| crystal | space group | case | theory | remark | calculated VBM–CBM gap [eV] | expt. |
|---|---|---|---|---|---|---|
| Tl2SrNpS4 | P2/m | - | HSE06 | - | 1.36 | - |
| Zn$_{16}$AsO$_{15}$ | Cm, no. 8 | - | B3LYP | - | 1.40 | - |
| Ti2AlN | P63/mmc | -1% uniaxial strain along [1-100] | r2SCAN | - | 0.00 | unstrained Ti2AlN (MAX phase, P63/mmc): band gap = 0 eV (a metal, no gap) |
| In$_{2}$BiSe (indium bismuth selenide) | P-3m1, no. 164 | - | HSE06 | - | 0.00 | - |
| Na$_{3}$ScPa$_{2}$Te$_{6}$ (sodium scandium protactinium telluride) | C2/m, no. 12 | - | r²SCAN+rVV10 | - | 0.00 | - |
| LuCr$_{4}$Cu$_{3}$O$_{12}$ (lutetium chromium copper oxide) | Im-3, no. 204 | - | HSE06 | doubtful | 0.00 | - |
| CdTa$_{2}$N$_{4}$ (cadmium tantalum nitride) | Fd-3m, no. 227 | - | DD-r²SCANH with spin-orbit coupling | - | 1.15 | - |
| CsAg$_{5}$Te$_{3}$ (cesium silver telluride) | P4$_{2}$/mnm, no. 136 | - | PBE0 | - | 1.35 | - |
| CdHg$_{3}$Se$_{2}$S$_{2}$ | Cmm2, no. 35 | - | HSE06 | - | 0.49 | - |
| Y$_{5}$Ti$_{3}$N$_{8}$ (yttrium titanium nitride) | R-3m, no. 166 | fixed Y$_{5}$Zr$_{3}$N$_{8}$ cell | r2SCAN | - | 0.00 | - |
| LuSc$_{2}$InN$_{4}$ (lutetium scandium indium nitride) | P2/m, no. 10 | - | B3LYP | - | 2.28 | - |
| intermetallic Ir$_{2}$Ga$_{5}$ | C2/c, no. 15 | - | HSE06 | - | 0.00 | - |
| KTlReBr$_{6}$ (potassium thallium rhenium bromide) | P-31c, no. 163 | - | HSE06 | - | 2.69 | - |
| LiNbAs$_{2}$O$_{6}$ | C2, no. 5 | - | r2SCAN | - | 3.60 | - |
| FrAcS$_{2}$ (francium actinium sulfide) | R-3m, no. 166 | - | HSE06 | - | 3.51 | - |
| MgSnO3 | Pnma | - | HSE06 | - | 3.99 | MgSnO3 (phase not stated): optical gap = 3.38 eV (film, direct allowed, spray-deposited from 1:1 Mg:Sn solution, annealed at 500 C, Tauc plot) |